Calculated properties

- Pd3AuTl2Se [P4/nmm]: r²SCAN+rVV10 average volume per atom 19.6 Å3/atom
- Na2Pt2B [Pbam]: r2SCAN meta-GGA total magnetic moment per atom 0.00 Bohr magnetons per atom
- LiAlO2 [R-3m], on the lattice of LiRhO2: DFT (PBEsol) average nearest-neighbor distance 2.061 Å, ⟨d⟩ from the Al site to its 6 NNs 2.010 Å
- Sr5Hg7Ti12O36 [P-1]: r2SCAN meta-GGA average volume per atom 11.6 Å3/atom
- FeRhAs [Pnma]: r2SCAN meta-GGA average volume per atom 14.4 Å3/atom
- LiIr [P-6m2]: DFT (PBEsol) total magnetic moment per atom 0.00 Bohr magnetons per atom
- LaOs [P6_3/mmc]: PBEsol with the coupling to phonons electronic specific heat coefficient γ 2.63 mJ/(mol K²)
- BaInSn2 [P4/mmm]: r2SCAN meta-GGA integrated solar absorptance A_sol of an optically flat surface 24 %, localised surface plasmon Q factor (−ε_1/ε_2) for 532 nm light 1.06, reflectance (532 nm) 73 %, visible light transmittance of a film 10 nm thick 23 %, reflectance difference between polarizations at 532 nm 10 points
- beta-quartz GeO2 [P6222]: HSE03 theoretical VBM–CBM gap 5.10 eV [expt.: GeO2 (rutile, P42/mnm): band gap = 4.68 eV]
- ZnHgS2 [P-4m2]: PET-OMAD-S (machine-learned potential) isotropic shear modulus μ (Hill approximation) 23.44 GPa, polycrystalline Young's modulus (Hill) 63.01 GPa, highest zone-center phonon frequency of the computed cell 297.4 1/cm, energy of mixing ΔE_mix (reference states: ZnS and HgS, both in space group F-43m) 16.41 meV per atom, Poisson's ratio ν_H in the Hill approximation 0.344, longitudinal sound velocity v_l (polycrystalline) 3.981 km/s
- PbBiO2Br [Cmcm]: r²SCAN+rVV10 ρ_calc 8.62 g/cm3, energy relative to competing phases -73 meV per atom, energy of cohesion 3.95 eV/atom
- TaO2F [P4/mmm]: r²SCAN+rVV10 total magnetic moment per atom 0.00 Bohr magnetons per atom
- EuZrSiO5 [C2/c]: r2SCAN meta-GGA ρ_calc 5.44 g/cm3, energy relative to competing phases 4 meV per atom, energy of cohesion 6.74 eV/atom
- RuIr [P4/mmm]: DFT (PBEsol) theoretical VBM–CBM gap 0.00 eV
- NpWB4 [Pbam]: r2SCAN meta-GGA ΔE_f -0.54 eV/atom
- NaCrH4 [P2_1/c]: HSE06 hybrid DFT theoretical VBM–CBM gap 2.56 eV
- Pb6S3Se2Te [P4/mmm], at 1 GPa: DFT (PBEsol) average volume per atom 27.5 Å3/atom
- La2PI2 [P-3m1], sheet, 1 layer: PBE+D3(BJ) (remark: doubtful) cleavage energy 0.26 J/m2
- Te2O3F2 [P-1]: G0W0 from r²SCAN (with r²SCAN's spin-orbit coupling added) theoretical spin-orbit-corrected G0W0 minimum direct gap 5.52 eV, theoretical E_g,dir − E_g (G0W0+SOC) 0.19 eV
- GaAl2AsSb2 [P3m1], +2% biaxial strain in the (11-20) plane: PET-MAD-S 1.6 (machine-learned potential) energy difference ΔE with respect to the unstrained lattice 7.524 meV per atom, average in-plane stress (σ_xx + σ_yy)/2 (tensile > 0) 2.209 GPa
- LiMnBr4 [P2_1/c]: r²SCAN+U ΔE_f -1.13 eV/atom
- Ba2MgBi2 [Ibam]: r²SCAN+rVV10 average volume per atom 39.1 Å3/atom
- BaBi3Fe4O12 [Pm]: r²SCAN+U ΔE_f -1.65 eV/atom
- Y2O2(O2) [P21/c]: r²SCAN+rVV10 total magnetic moment per atom 0.00 Bohr magnetons per atom